First-principles data

Compound, Space group, Functional, Result
rhombohedral Ge8Te7Se, R3m, r2SCAN+rVV10 and r2SCAN, elastic constant (C11) 98.6 GPa; elastic constant (C12) 20.5 GPa; elastic constant (C13) 21.7 GPa; elastic constant (C33) 39.1 GPa; elastic constant (C44) 33.6 GPa; elastic constant (C14) -20.6 GPa
Pd5InAs, P4/mmm, r²SCAN, elastic constant (C11) 218 GPa; elastic constant (C12) 144 GPa; elastic constant (C13) 122 GPa; elastic constant (C33) 233 GPa; elastic constant (C44) 66.1 GPa; elastic constant (C66) 80.4 GPa
MgAl2TeO6, C2/c, r²SCAN, elastic constant (C11) 188 GPa; elastic constant (C12) 93.5 GPa; elastic constant (C13) 65.5 GPa; elastic constant (C22) 154 GPa; elastic constant (C23) 55.2 GPa; elastic constant (C33) 242 GPa
monoclinic Mn(IO3)2, P2_1, r²SCAN, elastic constant (C46) 0.2 GPa
monoclinic InGaAl2S6, C2/c, r²SCAN, elastic constant (C44) 15.7 GPa; elastic constant (C55) 27.7 GPa; elastic constant (C66) 21.3 GPa; elastic constant (C15) 11.7 GPa; elastic constant (C25) 4.5 GPa; elastic constant (C35) -6.0 GPa
Nd2CoMnO6, P21/c, r2SCAN+U, elastic constant (C44) 100 GPa; elastic constant (C55) 85.3 GPa; elastic constant (C66) 80.7 GPa; elastic constant (C15) -2.0 GPa; elastic constant (C25) 7.4 GPa; elastic constant (C35) -7.2 GPa
monoclinic ScCuGa, C2/m, r²SCAN, elastic constant (C11) 170 GPa; elastic constant (C12) 63.0 GPa; elastic constant (C13) 63.1 GPa; elastic constant (C22) 207 GPa; elastic constant (C23) 68.4 GPa; elastic constant (C33) 177 GPa
triclinic ZnInGaTeS3, P1, r2SCAN+rVV10, elastic constant (C44) 35.7 GPa; elastic constant (C55) 34.5 GPa; elastic constant (C66) 31.1 GPa; elastic constant (C14) -0.1 GPa; elastic constant (C15) -7.0 GPa; elastic constant (C16) 2.3 GPa